{"formula": "cubic Cd4TeSe3", "sg": "P-43m, #215", "xc": "r2SCAN+rVV10 and r2SCAN", "Raman shift Δν̃ of the most intense peak [cm^-1]": 139, "integrated intensity of the strongest Raman line as a percentage of the total": 80, "Raman efficiency of the strongest peak [×10⁻⁹ per cm per sr]": 530, "summed Raman efficiency ΣS_i (all peaks) [×10⁻⁹ per cm per sr]": 670, "mean optical dielectric constant": 6.86}
{"formula": "monoclinic BaSiO3", "sg": "C2/c, #15", "xc": "r²SCAN", "Raman shift Δν̃ of the most intense peak [cm^-1]": 961, "integrated intensity of the strongest Raman line as a percentage of the total": 21, "Raman efficiency of the strongest peak [×10⁻⁹ per cm per sr]": 30, "summed Raman efficiency ΣS_i (all peaks) [×10⁻⁹ per cm per sr]": 140, "mean optical dielectric constant": 2.70}
{"formula": "hexagonal TeO3", "sg": "P6_322, #182", "xc": "r²SCAN", "Raman shift Δν̃ of the most intense peak [cm^-1]": 437, "integrated intensity of the strongest Raman line as a percentage of the total": 90, "Raman efficiency of the strongest peak [×10⁻⁹ per cm per sr]": 1900, "summed Raman efficiency ΣS_i (all peaks) [×10⁻⁹ per cm per sr]": 2100, "mean optical dielectric constant": 4.95}
{"formula": "monoclinic Ca5SnSe6", "sg": "C2/m, #12", "xc": "r2SCAN+rVV10 and r2SCAN", "Raman shift Δν̃ of the most intense peak [cm^-1]": 158, "integrated intensity of the strongest Raman line as a percentage of the total": 11, "Raman efficiency of the strongest peak [×10⁻⁹ per cm per sr]": 92, "summed Raman efficiency ΣS_i (all peaks) [×10⁻⁹ per cm per sr]": 820, "mean optical dielectric constant": 6.16}
{"formula": "rhombohedral MgCdO2", "sg": "R3m, #160", "xc": "r²SCAN", "Raman shift Δν̃ of the most intense peak [cm^-1]": 88, "integrated intensity of the strongest Raman line as a percentage of the total": 58, "Raman efficiency of the strongest peak [×10⁻⁹ per cm per sr]": 280, "summed Raman efficiency ΣS_i (all peaks) [×10⁻⁹ per cm per sr]": 470, "mean optical dielectric constant": 3.99}
{"formula": "orthorhombic Ca3Ti2O7", "sg": "Imm2, #44", "xc": "r²SCAN", "Raman shift Δν̃ of the most intense peak [cm^-1]": 680, "integrated intensity of the strongest Raman line as a percentage of the total": 12, "Raman efficiency of the strongest peak [×10⁻⁹ per cm per sr]": 230, "summed Raman efficiency ΣS_i (all peaks) [×10⁻⁹ per cm per sr]": 1900, "mean optical dielectric constant": 4.81}
{"formula": "proustite (Ag3AsS3)", "xc": "r²SCAN", "Raman shift Δν̃ of the most intense peak [cm^-1]": 356, "integrated intensity of the strongest Raman line as a percentage of the total": 50, "Raman efficiency of the strongest peak [×10⁻⁹ per cm per sr]": 4500, "summed Raman efficiency ΣS_i (all peaks) [×10⁻⁹ per cm per sr]": 8900, "mean optical dielectric constant": 7.50, "experiment": "electronic permittivity = 6.3 (proustite, along c, 295 K)"}